At the r2SCAN level, CaCu2In5 [Immm] shows a Fermi-level DOS projected onto Ca 3d orbitals (per eV per Ca atom) of 0.22, a Fermi-level DOS projected onto Cu 3d orbitals (per eV per Cu atom) of 0.060, a Fermi-level DOS projected onto In 5s orbitals (per eV per In atom) of 0.065 and a Fermi-level DOS projected onto In 5p orbitals (per eV per In atom) of 0.24. According to r2SCAN+rVV10, As2 Ba1 Pt1 [Cm, No. 8] has a Fermi-level DOS projected onto Ba 5d orbitals (per eV per Ba atom) of 0.10, a Fermi-level DOS projected onto Pt 5d orbitals (per eV per Pt atom) of 0.036, a Fermi-level DOS projected onto As 4s orbitals (per eV per As atom) of 0.016 and a Fermi-level DOS projected onto As 4p orbitals (per eV per As atom) of 0.093. At the r2SCAN level, YPtSi3 [P2/m] shows a Fermi-level DOS projected onto Y 4d orbitals (per eV per Y atom) of 0.36, a Fermi-level DOS projected onto Pt 5d orbitals (per eV per Pt atom) of 0.11 and a Fermi-level DOS projected onto Si 3p orbitals (per eV per Si atom) of 0.14. According to r2SCAN, La10 Sb3 Si3 [P6̄2m, No. 189] has a Fermi-level DOS projected onto La 5d orbitals (per eV per La atom) of 0.90, a Fermi-level DOS projected onto La 4f orbitals (per eV per La atom) of 0.075, a Fermi-level DOS projected onto Si 3p orbitals (per eV per Si atom) of 0.15, a Fermi-level DOS projected onto Sb 5s orbitals (per eV per Sb atom) of 0.010 and a Fermi-level DOS projected onto Sb 5p orbitals (per eV per Sb atom) of 0.093. According to r2SCAN, Ga1 Mg1 Pt1 Ru1 [F4̄3m, No. 216] has a Fermi-level DOS projected onto Ru 4d orbitals (per eV per Ru atom) of 0.70, a Fermi-level DOS projected onto Pt 5d orbitals (per eV per Pt atom) of 0.14, a Fermi-level DOS projected onto Ga 4s orbitals (per eV per Ga atom) of 0.032 and a Fermi-level DOS projected onto Ga 4p orbitals (per eV per Ga atom) of 0.16. At the r2SCAN level, Ag1 Al1 La1 Y1 [F4̄3m, No. 216] shows a Fermi-level DOS projected onto La 5d orbitals (per eV per La atom) of 1.31, a Fermi-level DOS projected onto La 4f orbitals (per eV per La atom) of 0.078, a Fermi-level DOS projected onto Y 4d orbitals (per eV per Y atom) of 1.28, a Fermi-level DOS projected onto Ag 4d orbitals (per eV per Ag atom) of 0.13 and a Fermi-level DOS projected onto Al 3p orbitals (per eV per Al atom) of 0.24. According to r2SCAN, Cu6 Mn1 Pd1 [P6̄m2, No. 187] has a Fermi-level DOS projected onto Mn 3d orbitals (per eV per Mn atom) of 0.41, a Fermi-level DOS projected onto Pd 4d orbitals (per eV per Pd atom) of 0.24 and a Fermi-level DOS projected onto Cu 3d orbitals (per eV per Cu atom) of 0.11. At the r2SCAN level, In4 Ru1 [Im3̄m, No. 229] shows a Fermi-level DOS projected onto Ru 4d orbitals (per eV per Ru atom) of 0.99, a Fermi-level DOS projected onto In 5s orbitals (per eV per In atom) of 0.042 and a Fermi-level DOS projected onto In 5p orbitals (per eV per In atom) of 0.42. According to r2SCAN, Al1 La2 Ni2 [Cmmm, No. 65] has a Fermi-level DOS projected onto La 5d orbitals (per eV per La atom) of 0.68, a Fermi-level DOS projected onto La 4f orbitals (per eV per La atom) of 0.084, a Fermi-level DOS projected onto Ni 3d orbitals (per eV per Ni atom) of 0.34 and a Fermi-level DOS projected onto Al 3p orbitals (per eV per Al atom) of 0.48. According to r2SCAN, MnPd3Cu4 [I4/mmm] has a Fermi-level DOS projected onto Mn 3d orbitals (per eV per Mn atom) of 0.23, a Fermi-level DOS projected onto Pd 4d orbitals (per eV per Pd atom) of 0.35 and a Fermi-level DOS projected onto Cu 3d orbitals (per eV per Cu atom) of 0.14. At the r2SCAN level, Cu1 In3 Y8 [P6₃mc, No. 186] shows a Fermi-level DOS projected onto Y 4d orbitals (per eV per Y atom) of 0.95, a Fermi-level DOS projected onto Cu 3d orbitals (per eV per Cu atom) of 0.20, a Fermi-level DOS projected onto In 5s orbitals (per eV per In atom) of 0.017 and a Fermi-level DOS projected onto In 5p orbitals (per eV per In atom) of 0.22. At the r2SCAN level, Ni2 P1 Si1 [P2₁/c, No. 14] shows a Fermi-level DOS projected onto Ni 3d orbitals (per eV per Ni atom) of 0.41, a Fermi-level DOS projected onto Si 3p orbitals (per eV per Si atom) of 0.27 and a Fermi-level DOS projected onto P 3p orbitals (per eV per P atom) of 0.34. At the r2SCAN level, Ga2 Pt2 Sc1 Y1 [P3̄m1, No. 164] shows a Fermi-level DOS projected onto Y 4d orbitals (per eV per Y atom) of 0.48, a Fermi-level DOS projected onto Sc 3d orbitals (per eV per Sc atom) of 0.56, a Fermi-level DOS projected onto Pt 5d orbitals (per eV per Pt atom) of 0.22, a Fermi-level DOS projected onto Ga 4s orbitals (per eV per Ga atom) of 0.024 and a Fermi-level DOS projected onto Ga 4p orbitals (per eV per Ga atom) of 0.48. According to r2SCAN, Mo3 V8 [C2/m, No. 12] has a Fermi-level DOS projected onto V 3d orbitals (per eV per V atom) of 1.21 and a Fermi-level DOS projected onto Mo 4d orbitals (per eV per Mo atom) of 0.48. According to r2SCAN, Cu1 La2 Pd3 Sn4 [P4̄m2, No. 115] has a Fermi-level DOS projected onto La 5d orbitals (per eV per La atom) of 0.70, a Fermi-level DOS projected onto La 4f orbitals (per eV per La atom) of 0.10, a Fermi-level DOS projected onto Pd 4d orbitals (per eV per Pd atom) of 0.21, a Fermi-level DOS projected onto Cu 3d orbitals (per eV per Cu atom) of 0.11, a Fermi-level DOS projected onto Sn 5s orbitals (per eV per Sn atom) of 0.055 and a Fermi-level DOS projected onto Sn 5p orbitals (per eV per Sn atom) of 0.39. According to r2SCAN, Er1 In1 Pd1 [P6̄2m, No. 189] has a Fermi-level DOS projected onto Er 5d orbitals (per eV per Er atom) of 0.98, a Fermi-level DOS projected onto Pd 4d orbitals (per eV per Pd atom) of 0.17, a Fermi-level DOS projected onto In 5s orbitals (per eV per In atom) of 0.026 and a Fermi-level DOS projected onto In 5p orbitals (per eV per In atom) of 0.74. According to r2SCAN, Rh6 V1 W1 [P4/mmm, No. 123] has a Fermi-level DOS projected onto V 3d orbitals (per eV per V atom) of 0.77, a Fermi-level DOS projected onto W 5d orbitals (per eV per W atom) of 0.37 and a Fermi-level DOS projected onto Rh 4d orbitals (per eV per Rh atom) of 0.54. According to r2SCAN, Al4 Co5 Hf1 [P4/mmm, No. 123] has a Fermi-level DOS projected onto Hf 5d orbitals (per eV per Hf atom) of 0.48, a Fermi-level DOS projected onto Co 3d orbitals (per eV per Co atom) of 0.29 and a Fermi-level DOS projected onto Al 3p orbitals (per eV per Al atom) of 0.096. At the r2SCAN level, Ni1 Pd1 Ru1 Ta1 [Pmmm, No. 47] shows a Fermi-level DOS projected onto Ta 5d orbitals (per eV per Ta atom) of 0.18, a Fermi-level DOS projected onto Ni 3d orbitals (per eV per Ni atom) of 0.84, a Fermi-level DOS projected onto Ru 4d orbitals (per eV per Ru atom) of 0.65 and a Fermi-level DOS projected onto Pd 4d orbitals (per eV per Pd atom) of 0.31. According to r2SCAN, Ba1 In1 Pd2 [R3̄m, No. 166] has a Fermi-level DOS projected onto Ba 5d orbitals (per eV per Ba atom) of 0.47, a Fermi-level DOS projected onto Pd 4d orbitals (per eV per Pd atom) of 0.22, a Fermi-level DOS projected onto In 5s orbitals (per eV per In atom) of 0.057 and a Fermi-level DOS projected onto In 5p orbitals (per eV per In atom) of 0.66. According to r2SCAN, Fe1 Ni2 Y1 [P6₃/mmc, No. 194] has a Fermi-level DOS projected onto Y 4d orbitals (per eV per Y atom) of 0.62, a Fermi-level DOS projected onto Fe 3d orbitals (per eV per Fe atom) of 0.47 and a Fermi-level DOS projected onto Ni 3d orbitals (per eV per Ni atom) of 0.35. At the r2SCAN level, Ge5 La5 Rh2 [C2/m, No. 12] shows a Fermi-level DOS projected onto La 5d orbitals (per eV per La atom) of 0.47, a Fermi-level DOS projected onto La 4f orbitals (per eV per La atom) of 0.067, a Fermi-level DOS projected onto Rh 4d orbitals (per eV per Rh atom) of 0.42, a Fermi-level DOS projected onto Ge 4s orbitals (per eV per Ge atom) of 0.017 and a Fermi-level DOS projected onto Ge 4p orbitals (per eV per Ge atom) of 0.37. At the r2SCAN level, B1 Pd1 Pt2 [Pnma, No. 62] shows a Fermi-level DOS projected onto Pd 4d orbitals (per eV per Pd atom) of 0.34, a Fermi-level DOS projected onto Pt 5d orbitals (per eV per Pt atom) of 0.38 and a Fermi-level DOS projected onto B 2p orbitals (per eV per B atom) of 0.18. At the r2SCAN level, B1 In2 Pt6 [Fm3̄m, No. 225] shows a Fermi-level DOS projected onto Pt 5d orbitals (per eV per Pt atom) of 0.48, a Fermi-level DOS projected onto In 5s orbitals (per eV per In atom) of 0.022, a Fermi-level DOS projected onto In 5p orbitals (per eV per In atom) of 0.40 and a Fermi-level DOS projected onto B 2p orbitals (per eV per B atom) of 0.25. At the r2SCAN+rVV10 level, La6 Se1 Sn2 Te3 [C2/m, No. 12] shows a Fermi-level DOS projected onto La 5d orbitals (per eV per La atom) of 0.53, a Fermi-level DOS projected onto La 4f orbitals (per eV per La atom) of 0.088, a Fermi-level DOS projected onto Sn 5s orbitals (per eV per Sn atom) of 0.002, a Fermi-level DOS projected onto Sn 5p orbitals (per eV per Sn atom) of 0.15, a Fermi-level DOS projected onto Te 5s orbitals (per eV per Te atom) of 0.002 and a Fermi-level DOS projected onto Te 5p orbitals (per eV per Te atom) of 0.059. At the r2SCAN level, PdAsTe [P213] shows a Fermi-level DOS projected onto Pd 4d orbitals (per eV per Pd atom) of 0.44, a Fermi-level DOS projected onto As 4s orbitals (per eV per As atom) of 0.089, a Fermi-level DOS projected onto As 4p orbitals (per eV per As atom) of 0.37, a Fermi-level DOS projected onto Te 5s orbitals (per eV per Te atom) of 0.041 and a Fermi-level DOS projected onto Te 5p orbitals (per eV per Te atom) of 0.51. At the r2SCAN level, Zr2Ti3Ir [R-3m] shows a Fermi-level DOS projected onto Zr 4d orbitals (per eV per Zr atom) of 0.72, a Fermi-level DOS projected onto Ti 3d orbitals (per eV per Ti atom) of 1.29 and a Fermi-level DOS projected onto Ir 5d orbitals (per eV per Ir atom) of 0.12. According to r2SCAN, Ba2CuAg [Amm2] has a Fermi-level DOS projected onto Ba 5d orbitals (per eV per Ba atom) of 0.98, a Fermi-level DOS projected onto Cu 3d orbitals (per eV per Cu atom) of 0.053 and a Fermi-level DOS projected onto Ag 4d orbitals (per eV per Ag atom) of 0.031. According to r2SCAN, Ir1 La2 Zn5 [Cmcm, No. 63] has a Fermi-level DOS projected onto La 5d orbitals (per eV per La atom) of 1.01, a Fermi-level DOS projected onto La 4f orbitals (per eV per La atom) of 0.11, a Fermi-level DOS projected onto Ir 5d orbitals (per eV per Ir atom) of 0.41 and a Fermi-level DOS projected onto Zn 3d orbitals (per eV per Zn atom) of 0.009. According to r2SCAN, LaMg3Ge2 [C2/m] has a Fermi-level DOS projected onto La 5d orbitals (per eV per La atom) of 0.96, a Fermi-level DOS projected onto La 4f orbitals (per eV per La atom) of 0.11, a Fermi-level DOS projected onto Ge 4s orbitals (per eV per Ge atom) of 0.047 and a Fermi-level DOS projected onto Ge 4p orbitals (per eV per Ge atom) of 0.23. According to r2SCAN, Au2 Ir1 Sn4 [C2/m, No. 12] has a Fermi-level DOS projected onto Ir 5d orbitals (per eV per Ir atom) of 0.44, a Fermi-level DOS projected onto Au 5d orbitals (per eV per Au atom) of 0.091, a Fermi-level DOS projected onto Sn 5s orbitals (per eV per Sn atom) of 0.066 and a Fermi-level DOS projected onto Sn 5p orbitals (per eV per Sn atom) of 0.37. According to r2SCAN+rVV10, B1 Mn1 Y1 [P4/nmm, No. 129] has a Fermi-level DOS projected onto Y 4d orbitals (per eV per Y atom) of 0.69, a Fermi-level DOS projected onto Mn 3d orbitals (per eV per Mn atom) of 0.62 and a Fermi-level DOS projected onto B 2p orbitals (per eV per B atom) of 0.19.